DFT results

Ga2PBi [I-42d, no. 122] was studied in r2SCAN meta-GGA, where its unit-cell volume equals 405.1 Å³ and its number of formula units Z equals 4.

Within HSE03, HfMoSn2S8 [C2/m, no. 12] is found to have a unit-cell volume of 556.8 Å³, a number of formula units Z of 2 and a volume per atom of 23.20 Å³.

Fe6Cu3PdIr2 [P4/mmm] was studied in DFT (PBEsol), where its unit-cell volume (12 atoms) equals 145.4 Å³.

Within DFT-LDA, Cu2In2STe3 [C2, no. 5] is found to have a unit-cell volume of 422.1 Å³ and a number of formula units Z of 2.

Within vdW-DF3-opt2, HfSb [Cmcm, no. 63] is found to have a unit-cell volume of 543.8 Å³ and a number of formula units Z of 12.

CaGa2 [P6/mmm, no. 191] was studied in DFT (PBEsol), where its unit-cell volume (3 atoms) equals 64.46 Å³.

Within PET-MAD-S 1.6+D3(BJ) (machine-learned potential), GaAl5P6 [Pm, no. 6] is found to have a unit-cell volume of 242.3 Å³, a number of atoms in the cell of 12 and a volume per atom of 20.19 Å³.

Sr2RuN2 [I4/mmm] was studied in MS-B86bl, where its unit-cell volume (Z = 2) equals 198.1 Å³.